Simulation summary

r2SCAN run on PbPo₆Te₂ in P4/nmm, #129, NSP calculation finished: energy of formation = -0.09 eV per atom
r2SCAN+rVV10 run on Be₂LiNaN₂ in Aea2, #41 finished: energy of formation = -0.87 eV per atom
r2SCAN run on Os₃U₃Sb₄ in I4̄2d, #122 finished: energy of formation = -0.29 eV per atom
HSEsol run on RbLuHfO4 in Pbcm finished: energy of formation = -3.23 eV per atom